According to the study of a defect (r2SCAN+rVV10, against HSE06's band edges), a H interstitial defect (Hᵢ) in orthorhombic TaVO₅ (tantalum vanadium oxide) (space group Pnma) has a H⁺ interstitial formation energy at the top of the valence band (chemical potential from H₂ gas) of -2.30 eV.